DFT results

We ran r²SCAN on CeIrIn in P-62m and found that its formation energy per atom is -0.77 eV per atom.
When Cs<sub>3</sub>K<sub>2</sub>YF<sub>9</sub> in P-3m1 is calculated with r²SCAN, the formation energy per atom is -3.13 eV per atom.
When Ga<sub>3</sub>AlN<sub>4</sub> in Pmn2<sub>1</sub> is calculated with HSE06, the formation energy per atom is -0.80 eV per atom.
When Ti<sub>5</sub>CSb<sub>3</sub> in P6<sub>3</sub>/mcm is calculated with r²SCAN, the formation energy per atom is -0.66 eV per atom.
When Sc<sub>2</sub>GaTiO<sub>5</sub> in Cm is calculated with r²SCAN+U, the formation energy per atom is -3.25 eV per atom.
When KAg<sub>3</sub>Te<sub>2</sub> in C2/m is calculated with r²SCAN+rVV10, the formation energy per atom is -0.44 eV per atom.
When LuO<sub>2</sub> in C2/m is calculated with MS2 (remark: doubtful: it includes the strain energy of another functional's geometry), the formation energy per atom is -3.10 eV per atom.
Experimentally, Sr2TiO4 (I4/mmm) has a formation enthalpy of -2287.8 kJ/mol (tetragonal, 298 K). When Ruddlesden-Popper strontium orthotitanate is calculated with r²SCAN+rVV10, the formation energy per atom is -3.42 eV per atom.
We ran r²SCAN+rVV10 on FeScAlCrTe<sub>6</sub> in Cm and found that its formation energy per atom is -0.53 eV per atom.
We ran r²SCAN+D4 on BaCuSi<sub>2</sub> in Cmcm and found that its formation energy per atom is -0.28 eV per atom.
When BaMgAg5P2 in P4/mmm is calculated with LDA (remark: doubtful: it includes the strain energy of another functional's geometry), the formation energy per atom is -0.35 eV per atom.
We ran r²SCAN+rVV10 on NbV<sub>3</sub>Se<sub>2</sub>S<sub>6</sub> in Pmm2 and found that its formation energy per atom is -1.04 eV per atom.
Measurements on Al2O3(H2O) (boehmite, Cmcm) find a formation enthalpy of -1974.8 kJ/mol (298 K). We ran PBEsol on delta-aluminum oxyhydroxide in Pmn2<sub>1</sub> and found that its formation energy per atom is -2.37 eV per atom.
When Ce2Rh3Si5 in Ibam is calculated with r²SCAN, the formation energy per atom is -1.01 eV per atom.
When Li<sub>4</sub>Ru<sub>6</sub>Ga<sub>2</sub>Al<sub>5</sub> in I4/mmm is calculated with r²SCAN+rVV10, the formation energy per atom is -0.49 eV per atom.
We ran r²SCAN+rVV10 on NiAgSb<sub>6</sub> in C2/m and found that its formation energy per atom is 0.01 eV per atom.